DFT results

When Mg₅TeO₆(TeO₃)₂ (P3) is calculated with r2SCAN+rVV10, the magnetic moment is 0.00 μB per formula unit. We ran r2SCAN+rVV10 on chalcopyrite-type ZGP and found that its magnetic moment is 0.00 μB per formula unit. We ran DFT-LDA on NiSnV₂O₈ (C2/m) (remark: another spin order may be lower) and found that its magnetic moment is 2.00 μB per formula unit. We ran r2SCAN+rVV10 on Sr3BSbN2 (Pm-3m) and found that its magnetic moment is 0.00 μB per formula unit. When ZrCrN₂ (P4/mmm) is calculated with revTPSS (remark: another spin order may be lower), the magnetic moment is 2.88 μB per formula unit. When ScTi₂N (Cmmm) is calculated with r²SCAN, the magnetic moment is 0.00 μB per formula unit. When NaLiCdSiTe₄ (I4̄) is calculated with HSE06+D3, the magnetic moment is 0.00 μB per formula unit. When Fe₇Ni₂ (P3̄1m) is calculated with HISS (remark: another spin order may be lower), the magnetic moment is 23.13 μB per formula unit. When V₂Cu₃Pd₃ (C222) is calculated with HSE03 (remark: not the ground state), the magnetic moment is 5.41 μB per formula unit. When Cs₂Hg₃I₈ (Cm) is calculated with r2SCAN+rVV10, the magnetic moment is 0.00 μB per formula unit. We ran r²SCAN on TbAuIn (P6₃mc) (remark: 4f moments left out) and found that its magnetic moment is 0.00 μB per formula unit. We ran r²SCAN on In₄AlN₅ (Cc) and found that its magnetic moment is 0.00 μB per formula unit. When MgMnGeTe₃ (Pmn2₁) is calculated with r2SCAN+rVV10, the magnetic moment is 0.00 μB per formula unit. When Sc₈O₇ (P3̄m1) is calculated with r²SCAN, the magnetic moment is 0.00 μB per formula unit. We ran r²SCAN on AlWO₄ (C2/m) and found that its magnetic moment is 0.00 μB per formula unit. We ran GGA-PBEsol on Fe₆ZnGe (P4/mmm) (remark: another spin order may be lower) and found that its magnetic moment is 13.92 μB per formula unit.